DFT results

We ran r²SCAN+rVV10 with HSE06 band edges on P63/mcm Zr5Si3(10-10) on F-43m ZnS(110) (remark: this method failed a lab check: a barrier's change between two metals on one substrate) and found that its Schottky barrier height for electrons is 1.03 eV and its Schottky barrier height for holes is 2.37 eV.
We ran r²SCAN+rVV10 with HSE06 band edges on C(0001) (P6₃/mmc) on RbLaS₂(10-14) (R-3m), coincidence cell 2 (remark: this method failed a lab check: a barrier's change between two metals on one substrate) and found that its Schottky barrier height for electrons is 2.70 eV and its Schottky barrier height for holes is 0.730 eV.
We ran r²SCAN+rVV10 with HSE06 band edges on NbP(001) (I4₁md) on Si₂N₂O(110) (Cmc2₁) (remark: this method failed a lab check: a barrier's change between two metals on one substrate) and found that its Schottky barrier height for electrons is 3.53 eV and its Schottky barrier height for holes is 3.12 eV.
When Pt(100) (Fm-3m) on Bi₂S₃(100) (Pnma), coincidence cell 2 is calculated with r²SCAN+rVV10 with HSE06 band edges (remark: this method failed a lab check: a barrier's change between two metals on one substrate), the Schottky barrier height for electrons is 0.299 eV and the Schottky barrier height for holes is 1.33 eV.
When YC₂/Ge(110) is calculated with r²SCAN with HSE06 band edges (remark: this method failed its lab check), the Schottky barrier height for electrons is 0.48 eV and the Schottky barrier height for holes is 0.17 eV.
When MnPt(110) (P4/mmm) on RbLuSe₂(0001) (R-3m) is calculated with r²SCAN+rVV10 with HSE06 band edges (remark: this method failed a lab check: a barrier's change between two metals on one substrate), the Schottky barrier height for electrons is 2.65 eV and the Schottky barrier height for holes is 0.00312 eV.
As measured, Ni on HfO2 has a Schottky barrier for electrons of 3.4 eV (ALD film on (100) Si, internal photoemission). We ran r²SCAN+rVV10 with HSE06 band edges on Ni(001)/polar orthorhombic hafnia-type HfO₂(110) and found that its Schottky barrier height for electrons is 2.97 eV.
When WSi₂/GaP(110) is calculated with r²SCAN with HSE06 band edges (remark: this method failed a lab check: a barrier's change between two contacts on one III–V crystal; this method failed a lab check: a barrier's change between two nitrides or other such compounds on Si or Ge), the Schottky barrier height for electrons is 1.14 eV and the Schottky barrier height for holes is 1.09 eV.
We ran r²SCAN+rVV10 with HSE06 band edges on ScB₂(11-20) (P6/mmm) on Ag₂BaGeS₄(100) (I-42m) (remark: this method failed a lab check: a barrier's change between two metals on one substrate) and found that its Schottky barrier height for electrons is 1.26 eV and its Schottky barrier height for holes is 0.366 eV.
We ran r²SCAN with HSE06 band edges on La₃Sn₇/Ge(111) (remark: this method failed its lab check) and found that its Schottky barrier height for electrons is 0.56 eV and its Schottky barrier height for holes is 0.09 eV.
When Fe/ZnO(10-10) is calculated with r²SCAN with HSE06 band edges (remark: this method failed its lab check), the Schottky barrier height for electrons is -0.14 eV and the Schottky barrier height for holes is 2.64 eV.
When Pt₅Ga₃/diamond(001) is calculated with r²SCAN with HSE06 band edges (remark: this method failed its lab check), the Schottky barrier height for electrons is 4.67 eV and the Schottky barrier height for holes is 0.62 eV.
We ran r²SCAN with HSE06 band edges on Pt₃Sn/BAs(110) (remark: this method failed its lab check) and found that its Schottky barrier height for electrons is 1.29 eV and its Schottky barrier height for holes is 0.47 eV.
We ran r²SCAN+rVV10 with HSE06 band edges on Sc(0001)/ML GaSe (remark: the sheet didn't stay whole; this method failed a lab check: a barrier's change between two contacts, against spectra) and found that its Schottky barrier height for electrons is 1.545 eV and its Schottky barrier height for holes is 1.443 eV.
When TiN(100) (Fm-3m) on LiZnP(110) (F-43m) is calculated with r²SCAN+rVV10 with HSE06 band edges (remark: this method failed a lab check: a barrier's change between two metals on one substrate), the Schottky barrier height for electrons is 0.737 eV and the Schottky barrier height for holes is 1.12 eV.
When amorphous Ta0.6Al0.4O2.1 on SiGe is calculated with r²SCAN with hybrid band edges (remark: a learned potential made the glass; this method failed its lab check), the conduction band discontinuity ΔE_c (positive if higher in the insulator) is 1.438 eV and the valence band discontinuity ΔE_v (positive if higher in the semiconductor) is 4.049 eV.
We ran r²SCAN with hybrid band edges on Ti₀.₆Sc₀.₄O₁.₈ on top of InAs (remark: a learned potential made the glass; this method failed its lab check) and found that its conduction band discontinuity ΔE_c (positive if higher in the insulator) is 2.243 eV and its valence band discontinuity ΔE_v (positive if higher in the semiconductor) is 2.469 eV.
We ran r²SCAN with HSE06 band edges on CaSi/CdZnTe₂(110) (remark: this method failed a lab check: a barrier's change between two contacts on one III–V crystal; this method failed a lab check: a barrier's change between two nitrides or other such compounds on Si or Ge) and found that its Schottky barrier height for electrons is 0.17 eV and its Schottky barrier height for holes is 1.31 eV.
We ran r²SCAN+rVV10 with HSE06 band edges on Rh(100) (Fm-3m) on Ag₂O₃(010) (Fdd2) (remark: this method failed a lab check: a barrier's change between two metals on one substrate) and found that its Schottky barrier height for electrons is 0.35 eV and its Schottky barrier height for holes is 1.35 eV.
When P21/m Pt6Si5(001) on P-3m1 La2O2Se(0001) is calculated with r²SCAN+rVV10 with HSE06 band edges (remark: this method failed a lab check: a barrier's change between two metals on one substrate), the Schottky barrier height for electrons is 0.74 eV and the Schottky barrier height for holes is 2.52 eV.
We ran r²SCAN with HSE06 band edges on Er₅Si₃/Si(001), with As segregated at the interface (remark: this method failed its lab check; 4f levels left out) and found that its Schottky barrier height for electrons is 0.24 eV and its Schottky barrier height for holes is 0.88 eV.
We ran r²SCAN+rVV10 with HSE06 band edges on Au(110) (Fm-3m) on Bi₄Si₃O₁₂(110) (I-43d) (remark: this method failed a lab check: a barrier's change between two metals on one substrate) and found that its Schottky barrier height for electrons is 2.14 eV and its Schottky barrier height for holes is 2.70 eV.
We ran r²SCAN with HSE06 band edges on YAu/diamond(111) (remark: this method failed its lab check) and found that its Schottky barrier height for electrons is 4.26 eV and its Schottky barrier height for holes is 1.04 eV.
In the lab, Pt on GaN shows a Schottky barrier for electrons of 1.08 eV (film, n-type, I-V) and a Schottky barrier for holes of 1.4 eV (chemically cleaned, air-exposed surface, SXPS). When Pt/GaN(0001) is calculated with r²SCAN with HSE06 band edges (remark: this method failed its lab check), the Schottky barrier height for electrons is 1.76 eV and the Schottky barrier height for holes is 1.39 eV.
We ran r²SCAN+rVV10 with HSE06 band edges on Ba₂Nb₅O₉(001) (P4/mmm) on BaTiO₃(100) (Amm2) (remark: this method failed a lab check: a barrier's change between two metals on one substrate) and found that its Schottky barrier height for electrons is 0.28 eV and its Schottky barrier height for holes is 3.23 eV.
We ran r²SCAN+rVV10 with HSE06 band edges on Cu(110) (Fm-3m) on HfO₂(110) (Fm-3m), coincidence cell 4 (remark: this method failed a lab check: a barrier's change between two metals on one substrate) and found that its Schottky barrier height for electrons is 2.17 eV and its Schottky barrier height for holes is 3.26 eV.
We ran r²SCAN+rVV10 with HSE06 band edges on Ir(100)/ML GaS (remark: the sheet didn't stay whole; this method failed a lab check: a barrier's change between two contacts, against spectra) and found that its Schottky barrier height for electrons is 1.17 eV and its Schottky barrier height for holes is 2.10 eV.
We ran r²SCAN with HSE06 band edges on Ni₃Sn₄/GaN(10-10) (remark: this method failed its lab check) and found that its Schottky barrier height for electrons is 0.99 eV and its Schottky barrier height for holes is 2.16 eV.
We ran r²SCAN with HSE06 band edges on RhAs/AlGaN₂(0001) (remark: this method failed its lab check) and found that its Schottky barrier height for electrons is 2.05 eV and its Schottky barrier height for holes is 2.13 eV.
We ran r²SCAN+rVV10 with HSE06 band edges on Sb₂Te(0001) (P-3m1) on In₆S₇(100) (P2₁/m) (remark: this method failed a lab check: a barrier's change between two metals on one substrate) and found that its Schottky barrier height for electrons is 0.340 eV and its Schottky barrier height for holes is 0.365 eV.
We ran r²SCAN with HSE06 band edges on NbRh3 on 3C-SiC(110) (remark: this method failed its lab check) and found that its Schottky barrier height for electrons is 0.80 eV and its Schottky barrier height for holes is 1.42 eV.
When Ti₃Pt/CdS(000-1) is calculated with r²SCAN with HSE06 band edges (remark: this method failed its lab check), the Schottky barrier height for electrons is 1.12 eV and the Schottky barrier height for holes is 1.05 eV.